DFT-r2SCAN gives HfGe3 (hafnium germanide) (space group P-3m1) a volume of the conventional unit cell (Z = 1) of 77.52 Å³ and a volume per atom of 19.38 Å³.
DFT-PBE gives Ru7Ir3 intermetallic (space group P3m1) a unit-cell volume (10 atoms) of 139.8 Å³.